Computed values

When AlAs3In3Sb (P3m1) is calculated with GGA-PBEsol, the unit cell volume (8 atoms) is 227.0 Å³. We ran PET-OMat-S (machine-learned potential) on Cd2MgS3 (Cmc21) and found that its unit cell volume (24 atoms) is 602.3 Å³. When Ge4Y5 (Cmce) is calculated with r2SCAN meta-GGA, the unit cell volume is 877.0 Å³ and the number of atoms in the cell is 36. When F6HfMn (R-3) is calculated with r²SCAN+U, the unit cell volume (hexagonal axes, 24 atoms) is 388.6 Å³ and the volume per atom is 16.19 Å³.